Simulation summary

We ran DFT (LDA) on trigonal CdHg₂Se₃ [P3m1, no. 156] and found that its unit cell volume is 171.0 Å³ and its number of formula units Z is 1.